Calculated properties

Compound & Symmetry & System & Theory & Lowest optical phonon frequency at Γ (imaginary shown as negative) [1/cm] \\
\hline
gray tin (Sn) & - & -2% strain applied along the [111] axis & GGA-PBEsol & 184.9 \\
TiWO$_{4}$ & I-4m2 & biaxially strained by -1% in the (001) plane & PET-MAD-S 1.6 (machine-learned potential) & -90.57 \\
In$_{2}$PtLi & Fm-3m & - & LDA & 117.6 \\
NbTaN & P4/nmm & - & PET-OMAD-S (machine-learned potential) & 97.63 \\